DFT results

Q: What does r2SCAN give for TaNb4Au (P2/m)?
A: The 5d orbital population per Ta atom (occupied states) is 3.9, the normalized first moment of the occupied Ta 5d projected density of states about E_F is -1.95 eV, the 4d orbital population per Nb atom (occupied states) is 4.3, the normalized first moment of the occupied Nb 4d projected density of states about E_F is -1.79 eV, the 5d orbital population per Au atom (occupied states) is 9.5 and the normalized first moment of the occupied Au 5d projected density of states about E_F is -5.29 eV.

Task: estimate the r2SCAN+rVV10 result for Na4Br3Cl (Pm-3m).
Answer: 4p orbital population per Br atom (occupied states) 5.7, mean energy of the filled bromine 4p states measured from the valence band edge -0.85 eV, 3p orbital population per Cl atom (occupied states) 5.8 and mean energy of the filled chlorine 3p states measured from the valence band edge -1.01 eV

Q: What does r2SCAN give for MnRhSn4 (I422)?
A: The 5p orbital population per Sn atom (occupied states) is 2.5 and the normalized first moment of the occupied Sn 5p projected density of states about E_F is -3.73 eV.

Q: What does r2SCAN give for Y4SbPS2 (P2/m)?
A: The 4d orbital population per Y atom (occupied states) is 2.1, the 5s orbital population per Sb atom (occupied states) is 1.4, the normalized first moment of the occupied Sb 5s projected density of states about E_F is -9.90 eV, the 5p orbital population per Sb atom (occupied states) is 3.8, the normalized first moment of the occupied Sb 5p projected density of states about E_F is -2.87 eV and the 3p orbital population per P atom (occupied states) is 4.0.